At the r2SCAN level, K3As2Te4 in C2/c shows a total spin moment of 0.00 μB/formula unit.
According to r2SCAN, Sc3Zn3Al in Imm2 has a total magnetic moment of 0.96 μB/formula unit.
According to PBE+U, CsPdFeF5 in Imma has a magnetic moment of 0.00 μB/formula unit.
At the r2SCAN level, Ba2CdS3 in Pnma shows a total magnetic moment of 0.00 μB per formula unit.
At the LDA level, MnMoO4 in P2/c (remark: not the ground state) shows a total magnetic moment of 2.49 μB per formula unit.
According to PBEsol, Y5Ir2O12 in C2/m (remark: other calculations of this phase find no net moment) has a magnetic moment per formula unit of 0.58 μB.
According to PBEsol, Fe6Al2C in Fm-3m has a total magnetic moment of 9.6 μB per formula unit.
At the PBEsol level, Sc2ZrS4 in Cmmm shows a total spin moment of 0.00 μB per formula unit.
At the r2SCAN level, Mn2Fe3Ge3 in Cmcm (remark: the magnetic order is undecided) shows a total spin moment per formula unit of 13.33 μB.
According to r2SCAN, ThRh3Ag2 in P-3m1 has a total magnetic moment of 0.00 μB/formula unit.
According to r2SCAN, V3WFe2 in P4/mmm (remark: doubtful) has a magnetic moment of 1.52 μB per formula unit.
According to r2SCAN, AuZn3 in Pm-3n has a total spin moment per formula unit of 0.00 μB.
According to r²SCAN+rVV10, Zr2Se3 in C2/m has a total magnetic moment per formula unit of 0.00 μB.
According to PBEsol, Fe5Co in P-3m1 (remark: doubtful) has a net moment of 7.02 μB/formula unit.
At the r²SCANh level, Ca2H3Br in P-3m1 shows a net moment per formula unit of 0.00 μB.
At the r2SCAN level, Zr5BSb3 in P6_3/mcm shows a net moment of 0.00 μB/formula unit.
According to PBE+U, Mn3SnO in P-4m2 has a net moment of 0.00 μB/formula unit.
At the r2SCAN level, BaLa2MnO5 in P4/mbm shows a net magnetic moment of 5.00 μB per formula unit.
At the r2SCAN level, TiOF2 in I4_1 shows a total spin moment of 0.00 μB/formula unit.
According to r2SCAN, HgZr3N2 in P-6m2 has a magnetic moment of 0.00 μB/formula unit.
At the r2SCAN level, Pd8B in P-3m1 shows a magnetic moment of 0.00 μB per formula unit.
At the PBEsol+SOC level, CuC4N6 in P4_2/mnm (remark: another spin order may be lower) shows a magnetic moment of 1.00 μB/formula unit.
According to vdW-DF-cx, MgPtO3 in R3c has a total magnetic moment per formula unit of 0.00 μB.
At the r²SCAN+rVV10 level, Cs3Ba2TaO6 in C2/m shows a total spin moment per formula unit of 0.00 μB.
At the r²SCAN+rVV10 level, TlSn2I5 in I4/mcm shows a net moment per formula unit of 0.00 μB.
According to WC, Rb2CsRuF6 in Fm-3m (remark: another spin order may be lower) has a total magnetic moment of 1.0 μB per formula unit.
At the GAM level, MnCo2Zn4 in R-3m (remark: another spin order may be lower) shows a total magnetic moment of 6.06 μB per formula unit.
At the PBEsol level, CaCo2Ge2 in I4/mmm shows a total magnetic moment of 0.00 μB per formula unit.
According to r²SCAN+rVV10, Cs2NiI4 in P2_1/m has a total magnetic moment of 0.00 μB/formula unit.
At the r2SCAN level, NaGeVO5 in C2/c shows a total magnetic moment per formula unit of 0.00 μB.
At the r2SCAN level, SrNbVO6 in P4/mmm shows a total spin moment of 0.00 μB/formula unit.
According to r²SCAN+U, MoO3 in I23 has a magnetic moment per formula unit of 0.00 μB.